DFT results

| Formula | Symmetry | Case | measured | Method | Remark | Result |
|---|---|---|---|---|---|---|
| Mg<sub>5</sub>Y<sub>6</sub>Sb | Cmmm | - | - | r²SCAN | - | elastic constant C<sub>11</sub> 102 GPa; elastic constant C<sub>12</sub> 5.2 GPa; elastic constant C<sub>13</sub> 41.5 GPa; elastic constant C<sub>22</sub> 102 GPa; elastic constant C<sub>23</sub> 36.2 GPa; elastic constant C<sub>33</sub> 67.6 GPa |
| lomonosovite (Na<sub>5</sub>Ti<sub>2</sub>Si<sub>2</sub>O<sub>13</sub>P) | - | - | Na5Ti2Si2O13P (lomonosovite, P1): density 3.15 g/cm³ | r²SCAN | - | E<sub>hull</sub> 0.0 meV per atom; cohesive energy (E<sub>coh</sub>) 5.59 eV/atom; crystallographic density D<sub>x</sub> 3.11 g/cm^3 |
| Ta<sub>2</sub>Am<sub>2</sub>O<sub>7</sub> | Fd-3m | - | - | r²SCAN | - | computed electronic band gap E<sub>g</sub> with SOC included 0.00 eV |
| TlPuTe2 | R-3m | - | - | r2SCAN+rVV10 | - | ratio of bulk modulus to shear modulus 2.05; v<sub>l</sub> 2.59 km s⁻¹; v<sub>t</sub> 1.41 km s⁻¹; mean sound velocity v<sub>m</sub> 1.57 km s⁻¹; T<sub>D</sub> 142 K; glass limit of κ<sub>lat</sub> 0.28 W/m·K |
| HfLi<sub>2</sub>I<sub>6</sub> | R-3 | - | - | HSE06+D3 | - | computed lowest direct band-gap energy E<sub>dir</sub> 3.157 eV |
| Nb<sub>2</sub>TiGe<sub>2</sub> | P4/mbm | - | - | r²SCAN | - | titanium 3d occupation number per atom 2.8; normalized first moment of the occupied Ti 3d projected density of states about E<sub>F</sub> -1.80 eV; niobium 4d occupation number per atom 4.5; normalized first moment of the occupied Nb 4d projected density of states about E<sub>F</sub> -2.58 eV; germanium 4s occupation number per atom 1.2; normalized first moment of the occupied Ge 4s projected density of states about E<sub>F</sub> -9.92 eV |
| Cs4Cu3Ag | Pmm2 | - | - | GGA-PBEsol | without LO-TO splitting | top zone-centre optical mode 222 cm^-1 |
| eldfellite (NaFeS<sub>2</sub>O<sub>8</sub>) | - | at T = 300 K | - | r2SCAN+U | - | isochoric volumetric heat capacity 2.22 MJ/(m³ K) |
| SeO<sub>2</sub> | P2<sub>1</sub> | - | SeO2 (P42/mbc): refractive index 1.76 (at 589 nm) | G0W0+BSE | - | binding energy E<sub>b</sub> of the lowest-energy direct exciton 1.072 eV; energy of the lowest optically active exciton 4.481 eV; n at 589 nm including e–h interaction 2.035 |
| NiSc<sub>2</sub> | P-62m | - | - | r²SCAN | - | CIE L* 72; CIELAB red-green coordinate a* 3; CIELAB b* -3; chroma C* 4 |
| Ir<sub>3</sub>RhSr<sub>2</sub>Si<sub>4</sub> | P-4m2 | - | - | r²SCAN | - | rhodium 4d occupation number per atom 8.5; normalized first moment of the occupied Rh 4d projected density of states about E<sub>F</sub> -3.24 eV; iridium 5d occupation number per atom 8.2; normalized first moment of the occupied Ir 5d projected density of states about E<sub>F</sub> -3.31 eV; silicon 3p occupation number per atom 2.8; normalized first moment of the occupied Si 3p projected density of states about E<sub>F</sub> -4.02 eV |
| RuWTa<sub>2</sub> | Fm-3m | 99Ru Mössbauer resonance | - | r²SCAN | - | Ru isomer shift relative to Ru metal 0.00 mm/s; eQV_zz(Ru) 0.00 mm/s |
| ZnSrB<sub>2</sub>O<sub>5</sub> | C2 | - | - | r²SCAN | - | V/N 12 Å^3/atom |
| SnSiSe<sub>3</sub> | P2<sub>1</sub>/c | - | - | r2SCAN+rVV10 with HSE06 band edges | - | p-type doping limit above the VBM 0.26 eV; n-type doping limit (E<sub>CBM</sub> − E<sub>F</sub>) 0.80 eV |
| ZrTi2V3C6 | P-1 | neutral Ti vacancy, 24-atom cell | - | GGA-PBEsol | - | density of states within about 0.4 eV of the Fermi energy 0.367 states/eV per atom |
| CdPaI2F6 | Cmmm | - | - | r2SCAN+rVV10 | - | cadmium 4d density of states at the Fermi energy per eV per cadmium atom 0.001; protactinium 6d density of states at the Fermi energy per eV per protactinium atom 0.00; protactinium 5f density of states at the Fermi energy per eV per protactinium atom 0.064; iodine 5p density of states at the Fermi energy per eV per iodine atom 0.23; fluorine 2p density of states at the Fermi energy per eV per fluorine atom 0.00 |
| ZrGeO<sub>4</sub> | I4<sub>1</sub>/amd | - | - | PET-OMat-S+D3(BJ) (machine-learned potential) | - | elastic constant C<sub>44</sub> 83.97 GPa; VRH Poisson's ratio 0.319; v<sub>L</sub> (polycrystal) 7.608 km s⁻¹; polycrystalline shear wave velocity 3.926 km s⁻¹; Debye temperature derived from elastic moduli 573.3 K |
| AgSbO2 | C2/c | - | - | r2SCAN+D4 | - | lowest zone-center optical phonon frequency (negative if imaginary) 25.81 cm^-1; ε<sub>∞</sub> (isotropic average) 5.736; directionally averaged long-wavelength refractive index 2.395 |
| HfNiIrPt | Pmmm | - | - | r²SCAN | - | volume magnetization μ<sub>0M</sub> 0.13 T; spin polarization at the Fermi level -59 % |
| ZrHf<sub>4</sub>S<sub>4</sub>Se<sub>6</sub> | - | Sb<sub>Se</sub> (site 4 of 6) in a sheet, Sb doping level: 8.33% | - | TASK | doubtful | total spin moment m<sub>s</sub> of the cell 0.333 μ_B; maximum atom-resolved spin moment 0.079 μ_B |
| Ba<sub>3</sub>PS | P2<sub>1</sub>/m | - | - | r2SCAN+rVV10 | - | modulus of rigidity 11.7 GPa; Young's modulus 30.0 GPa; Poisson coefficient 0.28; crystallographic density D<sub>x</sub> 3.90 g/cm^3; incompressibility K 22.4 GPa; universal elastic anisotropy (A<sub>U</sub>) 0.61 |
| LiCa7Ge3H3 | Pnma | B on Ge's site, site 4c at 0.39 0.25 0.42, in the growth that favours it most | - | r2SCAN with HSE06 band edges | - | formation energy at the VBM for charge state 0 1.28 eV; formation energy at the VBM for charge state -1 2.00 eV |
| LaPdPt2 | P4/mmm | - | - | r²SCAN | - | bare conduction-electron plasma energy E<sub>p</sub> 5.03 eV; minimum unscreened plasma energy over polarizations 4.43 eV; lowest plasmon frequency 1.13 eV; width Δ(ħω) of the transparency band above the plasmon 0.00 eV; opaque-surface solar absorptance α<sub>sol</sub> 50 %; visible transmittance T<sub>vis</sub> at a film thickness of 10 nm 17 % |
| ZnAuAgSc | F-43m | - | - | r²SCAN | - | average atomic basin volume of scandium from Bader analysis 10.6 Å³; average atomic basin volume of silver from Bader analysis 20.0 Å³; average atomic basin volume of gold from Bader analysis 24.4 Å³; average atomic basin volume of zinc from Bader analysis 14.3 Å³ |